Simulation summary

Zn4ZrTiO8 (space group C2/m)
functional: r2SCAN meta-GGA
mean Bader basin volume V_Bader of Zn: 9.9 Å^3
mean Bader basin volume V_Bader of Zr: 9.8 Å^3
mean Bader basin volume V_Bader of Ti: 6.9 Å^3
mean Bader basin volume V_Bader of O: 12.8 Å^3

BeCd3Te2Se2 (space group Cmm2, No. 35)
functional: r²SCAN-L
conduction-band effective mass: 0.13 m₀